Calculated properties

| Formula | Space group | Functional | Remark | Result |
|---|---|---|---|---|
| tetragonal MnB<sub>2</sub>O<sub>4</sub> | No. 82 | r²SCAN+U+rVV10 | - | total spin moment 0.00 μB per formula unit |
| monoclinic FeHg<sub>13</sub> | No. 12 | PBEsol | another spin order may be lower | total spin moment per formula unit 2.56 μB |
| monoclinic Mg<sub>2</sub>ScUN<sub>4</sub> | No. 10 | r2SCAN | - | net moment per formula unit 0.00 μB |
| monoclinic Rb<sub>2</sub>LiU<sub>2</sub>S<sub>6</sub> | No. 12 | r²SCAN+rVV10 | - | total spin moment per formula unit 3.00 μB |
| SrPbRu2O6 | I-42m | PBEsol | another spin order may be lower | total spin moment per formula unit 2.92 μB |
| rhombohedral Rb<sub>2</sub>NiMnCl<sub>6</sub> | No. 166 | r²SCAN+U+rVV10 | - | net magnetic moment per formula unit 3.0 μB |
| BaCaPd2O5 | Cmc21 | r2SCAN | - | total spin moment per formula unit 0.00 μB |
| pseudobrookite-type Ga<sub>2</sub>TiO<sub>5</sub> | - | r2SCAN | - | magnetic moment 0.00 μB/formula unit |
| TiBiFe2O6 | R3 | r2SCAN | - | net moment 0.01 μB/formula unit |
| monoclinic Li<sub>3</sub>ScTi<sub>4</sub>Co<sub>2</sub>Ni<sub>3</sub>Ge<sub>5</sub> | No. 5 | r²SCAN+rVV10 | - | total magnetic moment 0.00 μB per formula unit |
| LaThCo4B4 | P4/mmm | r2SCAN | - | magnetic moment per formula unit 0.00 μB |
| triclinic KOs<sub>2</sub>O<sub>6</sub> | No. 2 | r2SCAN | - | net magnetic moment per formula unit 0.00 μB |
| Sr2Fe2O5 | P4/mmm | PBE | other calculations of this phase find no net moment | net magnetic moment per formula unit 7.38 μB |
| orthorhombic RhNbTe<sub>2</sub> | No. 64 | r²SCAN+rVV10 | - | total magnetic moment per formula unit 0.00 μB |
| monoclinic RbAl<sub>3</sub>Te<sub>5</sub> | No. 8 | r²SCAN+rVV10 | - | net magnetic moment 0.00 μB per formula unit |
| Cr3MnSe4 | P2/m | PBE | another spin order may be lower | magnetic moment 0.73 μB per formula unit |
| RbMo5O8 | C2/m | r²SCAN+U | - | total magnetic moment 0.00 μB per formula unit |
| trigonal Co<sub>6</sub>PdGe<sub>4</sub> | No. 156 | MVS | another spin order may be lower | magnetic moment 6.92 μB per formula unit |
| UIr3B2 | P6/mmm | r2SCAN | the magnetic order is undecided | magnetic moment 0.00 μB per formula unit |
| Ag2ZnAuF6 | P-1 | r2SCAN | - | total spin moment 0.00 μB per formula unit |
| hexagonal Ti<sub>2</sub>AuZnSb<sub>3</sub> | No. 186 | r²SCAN+rVV10 | - | net magnetic moment per formula unit 0.00 μB |
| tetragonal TaNb<sub>4</sub>Mn<sub>4</sub>P<sub>4</sub> | No. 87 | r2SCAN | - | magnetic moment per formula unit 0.00 μB |
| monoclinic CaFeSi<sub>2</sub>O<sub>6</sub> | No. 15 | B3LYP | in its own antiferromagnetic order | net moment 0.00 μB per formula unit |
| half-Heusler MnPtSb | - | PBE | - | magnetic moment 4.01 μB per formula unit |